Calculated properties

| crystal | symmetry | system | theory | remark | result | measured |
|---|---|---|---|---|---|---|
| In2BaO4 | P21/m | conduction electrons | HSE06 + SOC | - | maximum power factor divided by relaxation time at 300 K 2.4 ×10¹⁰ W/(m K² s); maximum power factor divided by relaxation time at 600 K 6.7 ×10¹⁰ W/(m K² s); maximum power factor divided by relaxation time at 900 K 12 ×10¹⁰ W/(m K² s) | - |
| SnGaO3 | R-3 | - | r2SCAN | - | compression modulus 180 GPa | - |
| CaNa3K3I8 | R-3m | - | r2SCAN+rVV10 | - | ΔE_hull 13 meV/atom; E_coh 2.96 eV per atom; crystal density 3.48 g/cc; formation enthalpy with spin-orbit coupling -1.611 eV per atom | - |
| MnNi2 | I41/amd | - | LDA | - | electronic DOS in a window of about ±0.4 eV centered on the Fermi energy 1.051 states/eV per atom; spin polarization near EF 18.01 %; highest spin magnetic moment among all atomic sites 3.477 μ_B | - |
| MnRu7Si8 | R3 | double counting: fixed, bands: pbesol, kelvin: 600 | PBEsol+DMFT at 600 K with a fixed double counting | - | share of the density of states projected onto magnetic ions at the poorer gap edge in dynamical mean-field theory (0 if there is no gap or a wide band sets it) 0.00 % | - |
| Ru4Ti3Si(110) surface | Im-3m | - | r2SCAN | - | E_surf 2.7 J m-2 | - |
| Pnma SrCO3(001) on Pnna SnWO4(100) | - | - | r2SCAN+rVV10 | - | work of separation per unit area 0.57 J m-2; shortest interatomic distance across the interface 2.25 Å; potential step due to the interface dipole -2.19 eV | - |
| Ga8Ir3Ho3 | Immm | - | r2SCAN | - | ε″ (interband, 0.5 eV) 57; ε″ (interband, 0.75 eV) 33; ε″ (interband, 1 eV) 34; ε″ (interband, 1.25 eV) 26; ε″ (interband, 1.5 eV) 19; ε″ (interband, 2 eV) 20 | - |
| KHgS3C3N3 | P21/m | - | r2SCAN | - | ΔE_hull 247 meV/atom; E_coh 4.33 eV per atom; crystal density 2.98 g/cc; formation enthalpy with spin-orbit coupling -0.027 eV per atom | KHgS3C3N3 (monoclinic): density 3 g/cm³ |
| K3TaO8 | I-42m | conduction electrons | r2SCAN + SOC | - | Seebeck coefficient S at T = 300 K and doping concentration 1e+18 cm⁻³ -628 μV/K; Seebeck coefficient S at T = 300 K and doping concentration 1e+19 cm⁻³ -430 μV/K; Seebeck coefficient S at T = 300 K and doping concentration 1e+20 cm⁻³ -238 μV/K; Seebeck coefficient S at T = 300 K and doping concentration 1e+21 cm⁻³ -83 μV/K | - |
| Ga2SrGe2O8 | P21/c | cobalt substitutional on gallium, at (0.43, 0.08, 0.73), Wyckoff 4e, for the growth condition that minimizes the defect's E_f | r2SCAN with HSE06 band edges | further charges may be stable | E_form at the VBM (q = +2) -0.60 eV; E_form at the VBM (q = +1) -0.89 eV; E_form at the VBM (q = 0) 0.74 eV; E_form at the VBM (q = -1) 4.23 eV | - |
| RhCoTe6 | R-3 | - | r2SCAN | - | electron occupation of the 3d subshell per cobalt atom 8.0; centroid of the occupied Co 3d PDOS (EF = 0) -1.98 eV; electron occupation of the 4d subshell per rhodium atom 8.3; centroid of the occupied Rh 4d PDOS (EF = 0) -3.01 eV; electron occupation of the 5s subshell per tellurium atom 1.9; centroid of the occupied Te 5s PDOS (EF = 0) -11.61 eV | - |
| CrVC2 | R-3m | - | r2SCAN + SOC | - | orbital moment μL of V for spins parallel to the a axis -0.002 μ_B; orbital moment μL of Cr for spins parallel to the a axis -0.014 μ_B | - |
| Os(0001) deposited on GaN(10−10) | - | - | r2SCAN+rVV10 | this method failed its lab check | interface separation energy 2.50 J m-2; Wad (capped at 2γ_metal) 2.50 J m-2; contact angle (CA) 108 deg | - |
| TiZr3Sr4O12 | P4/mmm | - | G₀W₀@r2SCAN | - | p-type Fermi surface complexity factor Nv*K* from G0W0 4.7; assured hole complexity factor (G0W0) 2.6; assured valence-band density of states effective mass in the G0W0 approximation 5.07 m₀ | - |
| SnCaTeO6 | P312 | - | r2SCAN | - | electron band mass 0.43 m₀ | - |
| ZnCu2SiTe3S | Cm | conduction electrons | r2SCAN + SOC | The undoped crystal's own electrons and holes change the coefficient by 10 μV/K or more up to 10¹⁸ per cm³ at 600 K and up to 10¹⁹ at 900 K, and the second set's often at heavier doping and lower temperature too. Those values hang on the gap, and on giving electrons and holes the same relaxation time. r2SCAN usually makes a gap too narrow. HSE06 gives these bands a gap of 1.02 eV | largest ratio of power factor to scattering time at 300 K with a thermopower of at least 100 μV/K in magnitude 2.3 ×10¹⁰ W/(m K² s); largest ratio of power factor to scattering time at 600 K with a thermopower of at least 100 μV/K in magnitude 11 ×10¹⁰ W/(m K² s); largest ratio of power factor to scattering time at 900 K with a thermopower of at least 100 μV/K in magnitude 29 ×10¹⁰ W/(m K² s) | - |
| InWV | P3m1 | constrained to the VWAl lattice | HSE06 | - | calculated band-gap energy 0.0 eV | - |
| cubic In2ZnS4 | Fd-3m | nickel substitutional on zinc | r2SCAN with HSE06 band edges | - | zero-phonon line energy E_ZPL for capture of an electron by the defect with charge +1 1.81 eV; E_rel (e⁻ capture at q = +1) 0.30 eV; average vibrational quantum for electron capture by a centre of charge +1 34 meV; lower bound on the HR factor for electron capture at charge +1 9.1; classical CC-diagram barrier to nonradiative electron trapping by a defect of charge +1 1.87 eV; peak emission energy Eem for electron capture at charge +1 (if radiative) 1.51 eV | - |
| AlW3Si | P4/nmm | - | r2SCAN | - | atomic volume 15 Å³ per atom | - |
| MgGeP2O8 | C2/m | - | r2SCAN | - | elastic tensor component C44 71.5 GPa; elastic tensor component C55 89.7 GPa; elastic tensor component C66 83.2 GPa; elastic tensor component C15 36.4 GPa; elastic tensor component C25 12.7 GPa; elastic tensor component C35 26.7 GPa | - |
| Ge3C | C2/m | - | GFN1-xTB (tight binding) | - | compression modulus 96 GPa | - |
| C8H20F4O4Te | P21 | - | r2SCAN+rVV10 | - | electron occupation of the 2p subshell per carbon atom 2.9; DOS-weighted average of E − E_VBM over occupied C 2p states -4.70 eV; electron occupation of the 1s subshell per hydrogen atom 0.8; DOS-weighted average of E − E_VBM over occupied H 1s states -5.10 eV; electron occupation of the 2p subshell per oxygen atom 4.5; DOS-weighted average of E − E_VBM over occupied O 2p states -3.41 eV | - |
| NiK2P2 | Cmcm | for T = 300 K | r2SCAN | - | phonon thermal conductivity in the a direction inside one 100 nm grain 1.2 W/mK; lattice contribution to the thermal conductivity along b within one grain of size 100 nm 0.89 W/mK; c-axis lattice thermal conductivity of a single 100 nm grain 1.9 W/mK | - |